Q: What does PBEsol+DMFT give for Al3FeRu4 (#123) (-2.25% strain along [001], no Poisson relaxation)?
A: The Sommerfeld coefficient γ is 21.888 mJ/(mol K²).

Q: What does PBEsol+DMFT give for BaNiGa2 (R-3m)?
A: The Sommerfeld coefficient γ is 6.956 mJ/(mol K²).

Task: estimate the PBEsol+DMFT result for CoNiZn2 (#225).
Answer: Sommerfeld coefficient γ 9.040 mJ/(mol K²)

Task: estimate the PBEsol+DMFT result for Ni2SnY2 (#10).
Answer: Sommerfeld coefficient γ 8.275 mJ/(mol K²)

Task: estimate the PBEsol+DMFT result for Al3MnSi2Zr3 (#189).
Answer: Sommerfeld coefficient γ 10.809 mJ/(mol K²)

Task: estimate the PBEsol+DMFT result for Cr6P4Zr (#187).
Answer: Sommerfeld coefficient γ 35.75 mJ/(mol K²)

Task: estimate the PBEsol+DMFT result for CHfNbSn (#164).
Answer: Sommerfeld coefficient γ 2.676 mJ/(mol K²)

Q: What does PBEsol+DMFT give for Nb5Si3 (#140) (under 8 GPa pressure)?
A: The Sommerfeld coefficient γ is 7.712 mJ/(mol K²).

Q: What does PBEsol+DMFT give for Co2Ni2PdPt5 (#10)?
A: The Sommerfeld coefficient γ is 126.4 mJ/(mol K²).

Q: What does PBEsol+DMFT give for the (110) surface of TaNi2Al3 (P4/mmm) (4.0 Å film)?
A: The Sommerfeld coefficient γ is 11.118 mJ/(mol K²).

Task: estimate the PBEsol+DMFT result for ScPtCo4 (F-43m).
Answer: Sommerfeld coefficient γ 88.26 mJ/(mol K²)

Q: What does PBEsol+DMFT give for As2Mo (#36) ((001) in-plane biaxial strain of +2%)?
A: The Sommerfeld coefficient γ is 1.923 mJ/(mol K²).

Task: estimate the PBEsol+DMFT result for CoCsS2 (#71) ((100) in-plane biaxial strain of -2.25%).
Answer: Sommerfeld coefficient γ 18.560 mJ/(mol K²)

Q: What does PBEsol+DMFT give for MoNZr2 (#71)?
A: The Sommerfeld coefficient γ is 7.624 mJ/(mol K²).

Task: estimate the PBEsol+DMFT result for Nb2S (#129) (+3% [110] uniaxial strain).
Answer: Sommerfeld coefficient γ 5.811 mJ/(mol K²)

Task: estimate the PBEsol+DMFT result for Co2Ni3Pd2 (#8).
Answer: Sommerfeld coefficient γ 238.77 mJ/(mol K²)

Task: estimate the PBEsol+DMFT result for TaNi4Zn (F-43m).
Answer: Sommerfeld coefficient γ 15.156 mJ/(mol K²)

Task: estimate the PBEsol+DMFT result for Ni8Zr (#139).
Answer: Sommerfeld coefficient γ 67.464 mJ/(mol K²)

Task: estimate the PBEsol+DMFT result for CoPdSi (#129).
Answer: Sommerfeld coefficient γ 7.119 mJ/(mol K²)

Q: What does PBEsol+DMFT give for Ga2Lu3RuZn3 (#189)?
A: The Sommerfeld coefficient γ is 19.431 mJ/(mol K²).

Task: estimate the PBEsol+DMFT result for the (100) PdV2 surface (#129) (slab thickness = 4.4 Å).
Answer: Sommerfeld coefficient γ 8.349 mJ/(mol K²)

Q: What does PBEsol+DMFT give for Co8Ni3 (#12)?
A: The Sommerfeld coefficient γ is 205.6 mJ/(mol K²).

Task: estimate the PBEsol+DMFT result for Co4Ir2MoW (#38) ((001) in-plane biaxial strain of -1%).
Answer: Sommerfeld coefficient γ 24.992 mJ/(mol K²)

Q: What does PBEsol+DMFT give for LaRuPtSi2 (P4/nmm)?
A: The Sommerfeld coefficient γ is 5.435 mJ/(mol K²).

Task: estimate the PBEsol+DMFT result for PtRu (#51).
Answer: Sommerfeld coefficient γ 8.310 mJ/(mol K²)

Task: estimate the PBEsol+DMFT result for SrCoNi3O8 (R-3m).
Answer: Sommerfeld coefficient γ 20.72 mJ/(mol K²)

Q: What does PBEsol+DMFT give for the (11-20) surface of LaCo2 (P6/mmm) (7.8 Å film)?
A: The Sommerfeld coefficient γ is 34.92 mJ/(mol K²).

Q: What does PBEsol+DMFT give for AgLu2Pd (#123)?
A: The Sommerfeld coefficient γ is 5.376 mJ/(mol K²).

Q: What does PBEsol+DMFT give for AlGeTi (#189)?
A: The Sommerfeld coefficient γ is 9.429 mJ/(mol K²).

Q: What does PBEsol+DMFT give for Se4Te2V2Zr (#156)?
A: The Sommerfeld coefficient γ is 59.058 mJ/(mol K²).

Task: estimate the PBEsol+DMFT result for L11 PdAg (R-3m).
Answer: Sommerfeld coefficient γ 1.270 mJ/(mol K²)

Q: What does PBEsol+DMFT give for Ir3Co (I4/mmm) (-2% uniaxial strain along [001])?
A: The Sommerfeld coefficient γ is 15.612 mJ/(mol K²).